formula & space group & method & result \\
\hline
CaSeO4 & I41/a & GGA-PBE & cell volume V 311.5 Å³; number of formula units Z 4 \\
Ge2STe & P4/mmm & r2SCAN meta-GGA & cell volume V 93.07 Å³; number of formula units Z 1 \\
Ca2Zr3O8 & C2/m & rigid-ion Morse (force field) & cell volume V (26 atoms) 380.8 Å³ \\
fluorite ZrO2 & - & GGA-PBEsol & cell volume V 129.9 Å³; number of formula units Z 4 \\